Calculated properties

r²SCAN+rVV10 run on InGa4Sb5 (R3m, No. 160) finished: mean phonon frequency = 141 cm-1, Debye temperature from the mean phonon frequency = 270 K, maximum phonon gap = 10 cm-1, energy of zero-point lattice vibrations = 26.1 meV per atom, constant-volume specific heat (Cv, 298 K) = 0.237 J/(g K)
r²SCAN run on V2Si (Pnma, No. 62) finished: elastic shear modulus = 116 GPa, Young's modulus E = 274 GPa, Poisson ratio = 0.18, mass per unit volume = 5.41 g/cm^3, incompressibility K = 142 GPa, A_U = 0.39 [expt.: V2Si (phase not stated): density 5.48 g/cm³ (288 to 298 K)]
r²SCAN+rVV10 run on C26H24CoN2O12 (P-1, No. 2) finished: magnetic moment at the Co site = 2.59 μ_B
r²SCAN + SOC run on CsTcO4 (caesium pertechnetate) (Pnma, No. 62), holes (remark: The holes are so heavy that they may hop rather than move in bands, which the calculation assumes) finished: 900 K Seebeck coefficient when doped to 1e+18 carriers per cubic centimeter = 914 uV/K, 900 K Seebeck coefficient when doped to 1e+19 carriers per cubic centimeter = 716 uV/K, 900 K Seebeck coefficient when doped to 1e+20 carriers per cubic centimeter = 517 uV/K, 900 K Seebeck coefficient when doped to 1e+21 carriers per cubic centimeter = 319 uV/K
AM05 run on AuMnS2 (P2/c, No. 13) finished: net spin moment = 0.51 Bohr magnetons per atom
r²SCAN+rVV10 run on MgZnTe2 (P-4m2, No. 115) finished: r2SCAN phonon thermal conductivity in the a direction at room temperature from Boltzmann transport theory = 12.40 W/(m·K), b-axis lattice thermal conductivity at room temperature from the Boltzmann transport equation with r2SCAN = 12.40 W/(m·K), phonon thermal conductivity along the c axis at room temperature from r2SCAN Boltzmann transport calculations = 10.64 W/(m·K), κ-weighted median phonon MFP (r2SCAN, BTE, 300 K) = 228.5 nm, r2SCAN-BTE orientationally averaged lattice thermal conductivity at room temperature in the isotopically pure limit = 12.25 W/(m·K), τ_4ph⁻¹/τ_tot⁻¹ for heat-carrying modes (r2SCAN-BTE, T = 300 K) = 21.1 %
DD-r²SCANH run on Ca3AsBr3 (Pm-3m) finished: calculated minimum direct energy gap = 3.301 eV
r²SCAN+rVV10 and r²SCAN run on KLaGeS4 (P2_1, No. 4) (remark: signs depend on the cell's orientation) finished: piezoelectric strain coefficient d34 = -4.9 pC/N, piezoelectric strain coefficient d36 = 3.1 pC/N
LDA run on Ag2CdGeS3Se (Cm, No. 8) finished: minimum optical phonon frequency ω_min at the Γ point (imaginary modes negative) = 30.49 cm-1
r²SCAN run on YAu2Sb (I4/mmm, No. 139) finished: imaginary part of the interband dielectric function at 0.5 eV = 19, imaginary part of the interband dielectric function at 0.75 eV = 22, imaginary part of the interband dielectric function at 1 eV = 34, imaginary part of the interband dielectric function at 1.25 eV = 30, imaginary part of the interband dielectric function at 1.5 eV = 23, imaginary part of the interband dielectric function at 2 eV = 22
r²SCAN+rVV10 run on K4Ge(P2S6)2 (C2/c, No. 15) finished: occupation n_3p per K atom = 6.0, band center ε_3p − E_VBM of occupied K states = -12.69 eV, occupation n_4s per Ge atom = 1.2, band center ε_4s − E_VBM of occupied Ge states = -10.35 eV, occupation n_4p per Ge atom = 2.2, occupation n_3p per P atom = 2.9
r²SCAN+rVV10 shifted to the HSE06 gap run on CsLiIn2Cl8 (R-3, No. 148) finished: direct-transition absorption onset at α = 1 × 10⁴ cm⁻¹ = 5.01 eV, calculated onset energy in excess of the band gap E_g = 0.01 eV, direct-transition absorption onset at α = 10 × 10⁴ cm⁻¹ = 5.42 eV, absorption coefficient at 589 nm from direct transitions = 0.00 per μm, maximum theoretical PV efficiency for a 0.5-micrometer-thick absorber (direct absorption only) = 0.0 %
r²SCAN and r²SCAN+rVV10 run on HgC4N2H4Br2 (C2/m, No. 12) finished: highest polar LO phonon frequency = 3178 cm-1
r²SCAN run on Pt3Sn4 (R-3m, No. 166) finished: elastic constant C11 = 173 GPa, elastic constant C12 = 114 GPa, elastic constant C13 = 81.6 GPa, elastic constant C33 = 227 GPa, elastic constant C44 = 38.9 GPa, elastic constant C14 = -2.2 GPa
r²SCAN run on MnFe (Imma, No. 74) finished: average Mn Bader charge = 0.18 e, average Fe Bader charge = -0.18 e
r²SCAN run on Ti4NbC4 (I4/m) finished: free-carrier plasma frequency = 3.7 eV, rms Fermi velocity √⟨v_F²⟩ = 0.37 ×10⁶ m/s, Fermi-level density of states g(E_F) summed over spin = 0.43 per eV per atom, electron–phonon coupling constant λ = 0.47, transport e-ph coupling strength (λ_tr) = 0.52, phonon energy at 50% of the integrated transport EPC strength λ_tr = 36 meV
r²SCAN run on NiPtAu2Sn6 (P21/c) finished: density of states at the Fermi energy = 0.36 per eV per atom
r²SCAN+rVV10 run on Al2SbAs (122) (Pmn2_1, No. 31) finished: surface energy γ = 0.83 J/m2
r²SCAN run on BiRhTeO6 (P-31c, No. 163) finished: occupation n_5s per Te atom = 0.8, band center ε_5s − E_VBM of occupied Te states = -10.61 eV, occupation n_5p per Te atom = 1.3, band center ε_5p − E_VBM of occupied Te states = -6.85 eV, occupation n_2p per O atom = 5.0, band center ε_2p − E_VBM of occupied O states = -4.19 eV
r²SCAN with HSE06 band edges run on CaIr2P2 (P3_221, No. 154), O at the P position, in the growth that favours it most finished: formation energy with the Fermi level at midgap = 3.06 eV
r²SCAN run on La6Co2In (C2/m) finished: CIELAB lightness L* = 82, a* value = -1, b* = 1, C* value in CIELAB color space = 1
r²SCAN+rVV10 with HSE06 band edges run on Ba2ZnSb2 (Ibam, No. 72), Ba-on-Zn antisite defect, in the growth that favours it most finished: formation energy at the VBM for charge state 0 = 1.82 eV
r²SCAN+rVV10 run on ZnBeTe2 (Pmn21) finished: calculated E_g = 2.20 eV
r²SCAN run on Ga4Al (P4/mmm, No. 123) finished: bare plasma frequency ω_pl = 8.64 eV, root mean square (RMS) electron velocity on the Fermi surface = 12.0 ×10⁵ m/s, electrical resistivity times electron MFP = 8.31 ×10⁻¹⁶ Ω m², ħω_p,min = 8.22 eV, maximum plasma frequency = 9.43 eV, electrical resistivity times electron mean free path (ρ·λ) for transport along the best axis = 7.23 ×10⁻¹⁶ Ω m²
r²SCAN+rVV10 with HSE06 band edges run on MgHg2Se3 (Imm2, No. 44), vacant Mg site, in the growth that favours it most (remark: further charges may be stable) finished: formation energy with the Fermi level at midgap = 1.52 eV
r²SCAN run on SrPt3In3 (P6_3/m, No. 176) finished: average Sr Bader charge = 1.45 e, average Pt Bader charge = -1.08 e, average In Bader charge = 0.60 e
GGA-PBEsol run on Cs2SrMg2S4 (C2/m, No. 12), -0.8% biaxial strain in the (001) plane finished: minimum optical phonon frequency ω_min at the Γ point (imaginary modes negative) = 40.01 cm-1
r²SCAN+rVV10 run on P4/nmm LaOF(100) on Pnma SrY2O4(001) finished: work of separation W_sep = 1.14 J/m2, minimum distance across the interface d_min = 2.26 Å, interfacial dipole energy = -1.17 eV
r²SCAN run on YMg2Cr3S8 (R-3m, No. 166), at 600 K finished: κ_L ∥ a (within one 100 nm grain) = 3.5 W/(m·K), κ_L along b in a single 100 nm grain = 3.5 W/(m·K), lattice thermal conductivity along the c axis within a single 100 nm grain = 3.6 W/(m·K)
r²SCAN run on LiCu(SO4)F (C2/c) finished: mean phonon frequency ⟨ω⟩ for Li atoms = 288 cm-1, mean phonon frequency ⟨ω⟩ for Cu atoms = 199 cm-1, mean phonon frequency ⟨ω⟩ for S atoms = 683 cm-1, mean phonon frequency ⟨ω⟩ for O atoms = 516 cm-1, mean phonon frequency ⟨ω⟩ for F atoms = 282 cm-1
GGA-PBEsol run on MgAl2PbO6 (R3, No. 146) finished: elastic stiffness coefficient c13 = 90.71 GPa, elastic stiffness coefficient c33 = 268.5 GPa, elastic stiffness coefficient c44 = 93.50 GPa, Hill-averaged Poisson ratio = 0.260, polycrystalline longitudinal sound velocity = 7.016 km/s, polycrystalline shear wave velocity = 3.995 km/s
r²SCAN run on Ba2Pd5P (I4mm) finished: real relative permittivity (n² − k²) at 633 nm = 2.9, ε″(633 nm) = 17